First-principles data

Mg2Cd (space group C2/c)
functional: DFT-PBEsol
resistivity ρ at 300 K: 7 uOhm cm

ordered Rb<sub>2</sub>AuAs<sub>0.5</sub>P<sub>0.5</sub> (space group Amm2, #38)
functional: r2SCAN+rVV10
mean atoms-in-molecules (AIM) charge on Rb: 0.74 e
mean atoms-in-molecules (AIM) charge on Au: -0.53 e
mean atoms-in-molecules (AIM) charge on As: -0.96 e
mean atoms-in-molecules (AIM) charge on P: -0.94 e

SrMg2InGe (space group I4mm), at 3 GPa
functional: DFT-r2SCAN
average volume per atom: 24 Å³ per atom

Ag<sub>3</sub>(NO<sub>3</sub>)<sub>2</sub>(SCN) (space group P-1, #2)
functional: DFT-r2SCAN
EFG V<sub>zz</sub> (C): -2.96 ×10²¹ V/m²
η<sub>Q</sub>(C): 0.22
EFG V<sub>zz</sub> (S): 19.6 ×10²¹ V/m²
η<sub>Q</sub>(S): 0.35
unsigned quadrupole coupling constant (QCC) of S: 33.0 MHz
highest-frequency S NQR line: 16.8 MHz